Crystal  Space group  Theory  Maximum polar-mode LO frequency ω_LO [1/cm]
Ga5P3Se3  Pmm2  DFT (r2SCAN)  393